DFT results

Formula, Symmetry, Method, Remark, Result
BaSe2S, Cc, r2SCAN+rVV10, -, unit cell volume (16 atoms) 523.0 Å³
Ca2PdIn6, P-3m1, r2SCAN meta-GGA, -, cell volume 223.7 Å³; number of atoms in the cell 9
Zn2Si2SbAs3, C2, r2SCAN meta-GGA, -, cell volume V 365.9 Å³; number of formula units Z 2; volume per atom 22.87 Å³
MgRuPb2O6, C2/m, HSE06 hybrid DFT, doubtful, volume of the conventional unit cell (20 atoms) 243.9 Å³
NaBa2Cu3S5, C2/m, GGA-PBEsol, -, unit-cell volume 902.0 Å³; number of atoms in the cell 44
ordered Hf0.5Zr0.5SnAs, Pmma, SevenNet-l3i5 (machine-learned potential), -, cell volume V 252.6 Å³; number of atoms in the cell 12
YPd2Al, Fm-3m, r2SCAN meta-GGA, -, unit-cell volume 286.1 Å³; number of atoms in the cell 16
Ti3Al, Pmmn, GGA-PBEsol, -, unit cell volume 129.4 Å³; number of formula units Z 2
ThCoGa4, Cmcm, r2SCAN meta-GGA, -, unit cell volume 423.5 Å³; number of formula units Z 4
Na2NiS2, Ibam, r2SCAN meta-GGA, not the ground state; doubtful, unit cell volume 392.2 Å³; number of formula units Z 4
Co3TaSe4, P-43m, r2SCANh, -, conventional cell volume (8 atoms) 181.8 Å³
TaNbSn, I4mm, GGA-PBEsol, -, conventional cell volume (6 atoms) 112.0 Å³
HgMoO4, C2/c, r2SCAN meta-GGA, -, unit cell volume (Z = 4) 330.7 Å³
HfVO4, Pmc21, SevenNet-0 (machine-learned potential), -, cell volume (12 atoms) 225.8 Å³
BiPdSe, P213, GGA-PBE, -, cell volume (Z = 4) 279.2 Å³; volume per atom 23.27 Å³
BeCdGeO4, I-4, GGA-PBEsol, -, cell volume 168.5 Å³; number of atoms in the cell 14